DFT results

crystal	space group	method	result
Cd3BeTe4	I-42m	r2SCAN+rVV10	unit cell volume 496.8 Å³; number of formula units Z 2
GaAlNAs	Pmm2	PET-OMat-S (machine-learned potential)	unit cell volume 66.29 Å³; number of formula units Z 1; volume per atom 16.57 Å³
CaLaMn4Ge4	P4/mmm	PET-OMat-S (machine-learned potential)	unit cell volume (Z = 1) 178.3 Å³; volume per atom 17.83 Å³
AgCuSn	P-6m2	r2SCAN-L	unit cell volume 56.18 Å³; number of atoms in the cell 3; volume per atom 18.73 Å³
SrPdAuSi2	F222	GAM	unit cell volume 380.8 Å³; number of atoms in the cell 20
InS	P6_3/mmc	PBE+D3(BJ)	unit cell volume 211.1 Å³; number of atoms in the cell 8
ordered Hf0.5Zr2.5Cu5	I4/mmm	r2SCAN meta-GGA	unit cell volume 501.4 Å³; number of atoms in the cell 32
InGa2BP4	P1	r2SCAN meta-GGA	unit cell volume 308.4 Å³; number of formula units Z 2
NbWSi2C4	P3m1	PET-OMat-S (machine-learned potential)	unit cell volume 96.41 Å³; number of formula units Z 1; volume per atom 12.05 Å³
TlSeO3F	P2_1/m	SevenNet-l3i5+D3(BJ) (machine-learned potential)	unit cell volume (12 atoms) 199.0 Å³; volume per atom 16.59 Å³
FeCuSbAsSe6	R3	DFT (PBEsol)	unit cell volume (hexagonal axes, Z = 3) 640.6 Å³; volume per atom 21.35 Å³
Zn6S3SeTe2	P3m1	DFT (PBEsol)	unit cell volume 270.6 Å³; number of formula units Z 1
Sr3Ta2O3S4	P6_3	SevenNet-0 (machine-learned potential)	unit cell volume 510.9 Å³; number of formula units Z 2
CaNiSi2	Cmmm	HISS	unit cell volume (Z = 4) 263.6 Å³
Si3GeO8	P2	LAK	unit cell volume 97.40 Å³; number of formula units Z 1
PtSTe	F-43m	DFT (PBEsol)	unit cell volume (48 atoms) 1185 Å³; volume per atom 24.69 Å³
Mg4InSbTe4	P2_1	HSE06 hybrid DFT	unit cell volume (20 atoms) 683.6 Å³
MoO3	P4/nmm	DFT (PBE)	unit cell volume (Z = 2) 118.0 Å³
ordered Ta0.5Nb0.5Co	P2_1/m	r2SCAN meta-GGA	unit cell volume (8 atoms) 114.2 Å³
ScGaN2	P-4m2	DFT (PBEsol)	unit cell volume 51.14 Å³; number of formula units Z 1
Ho4Ni3Al16	P4/mmm	DFT (PBE)	unit cell volume 403.9 Å³; number of formula units Z 1
HfMoTi2N4	P4mm	DFT (PBEsol)	unit cell volume 80.26 Å³; number of formula units Z 1; volume per atom 10.03 Å³
Bi2InS4I	C2/m	r2SCAN meta-GGA	unit cell volume (16 atoms) 443.2 Å³
ScBe4C2N	R3m	r2SCAN meta-GGA	unit cell volume (hexagonal axes) 381.6 Å³; number of atoms in the cell 48